Computed values

Sc2FeZn4Ge2 in I4/mmm by DFT-LDA (remark: another spin order may be lower) → net moment 1.64 μB/formula unit
B4 Fe1 Mn1 in Pmc2_1 by r²SCAN → net moment m per formula unit 1.00 μB
In2 Mo1 S4 Ta1 in P-6m2 by rev-vdW-DF2 → net magnetic moment 0.00 μB/formula unit
dysprosium disulfide (DyS2) in P4/nmm by r²SCAN (remark: 4f moments left out) → total magnetic moment 0.00 μB per formula unit